DFT results

rev-vdW-DF2 run on AuS₂Cl (space group C222₁) finished: median optical excitation energy = 2.180 eV
r2SCAN run on potassium tetraperoxoniobate (space group I4̄2m) finished: total magnetic moment per atom = 0.00 μB/atom
r2SCAN+rVV10 run on P21/m V2O5(001) on I41/amd CaCrO4(100) finished: ideal work of separation (W_sep) = 0.356 J/m2, minimum interfacial distance = 2.54 angstrom, interface dipole = -0.389 eV
PBEsol+DMFT run on CsCl-type CoSi (space group Pm-3m), Ta substituting for Co, 1 in 16 finished: largest long-lived d-shell local moment in the paramagnetic state = 0.363 μ_B, maximum short-time (τ = 0) d-shell moment = 1.336 μ_B
SevenNet-l3i5 (machine-learned potential) run on TaTi₂Mo₃Al₂ (space group C2) finished: Voigt–Reuss–Hill shear modulus = 64.16 GPa, E_VRH = 170.8 GPa, VRH Poisson's ratio = 0.331, speed of sound (longitudinal, polycrystalline) = 5.595 km s⁻¹, polycrystalline shear wave velocity = 2.815 km s⁻¹, Θ_D (elastic) = 374.1 K
r2SCAN run on tungsten diarsenide (space group C2/m), under biaxial strain of +1.6% in the (001) plane finished: longest As–neighbour distance in the first coordination sphere = 3.002 angstrom, ε_zz (z normal to the (001) plane) = -1.057 %
vdW-DF-cx run on lutetium oxyselenide (space group P6₃/mmc) (remark: doubtful: it includes the strain energy of another functional's geometry) finished: formation energy from the elements = -3.24 eV atom⁻¹
SevenNet-0 (machine-learned potential) run on ZrPdCuTl (space group F4̄3m) finished: mean atomic volume = 17.9 Å³/atom
PET-MAD-S 1.6 (machine-learned potential) run on Sc₅Ru (space group C2/m) finished: formation energy from the elements = -0.26 eV atom⁻¹
r2SCAN run on Zr₃Pd₄Bi₂Sb₂ (space group I4̄2m), T/K = 600 finished: κ_L ∥ a (within one 100 nm grain) = 2.0 W m⁻¹ K⁻¹, phonon thermal conductivity in the b direction inside one 100 nm grain = 2.0 W m⁻¹ K⁻¹, single-grain lattice thermal conductivity κ_l (c axis, 100 nm grain) = 1.8 W m⁻¹ K⁻¹
r2SCAN+rVV10 run on TlAgInCl₆ (space group C2) finished: hole effective mass along a direction 2° from [101̄] = 2.6 m_e, hole effective mass along a direction 4° from [101] = 3.1 m_e, effective mass of holes in the b direction = 5.2 m_e
r2SCAN run on Ba2Ni5Ge4 (space group C2/m) finished: electric field gradient (EFG) V_zz at barium nuclei = -7.29 ×10²¹ V/m², EFG asymmetry parameter η at the Ba site = 0.40, modulus of the barium nuclear quadrupole coupling e²Qq/h = 41.6 MHz, maximum barium nuclear quadrupole resonance (NQR) frequency = 21.4 MHz